Calculated properties

ZnNbMg14 in No. 187 by r2SCAN -> E_f 0.1 eV per atom
Cu3PdBa2 in No. 69 by r2SCAN -> E_f -0.2 eV per atom
C20H32Ag2N6O6P2 in No. 2 by r²SCAN+rVV10 -> E_f -0.2 eV per atom
C13H10Br2N2O in No. 15 by r²SCAN+rVV10 -> E_f -0.1 eV per atom
Cu2AgPTe4 in No. 121 by N12 -> E_f 0.0 eV per atom
ScZr2In in P4/mmm by r2SCAN -> E_f -0.3 eV per atom
V6WMn2 in C2/m by r2SCAN -> E_f -0.1 eV per atom
PtCo2Mo in No. 119 by r2SCAN -> E_f -0.1 eV per atom
Sr3Se2S in No. 71 by r²SCAN+rVV10 -> E_f -2.4 eV per atom
Ca0.754Mg0.246S in No. 225, disordered solid solution by r2SCAN -> E_f -2.2 eV per atom
Ti3SnO8 in Immm by HSE06 -> E_f -2.8 eV per atom
Mg2CaP2 in No. 164 by r²SCAN+rVV10 -> E_f -1.1 eV per atom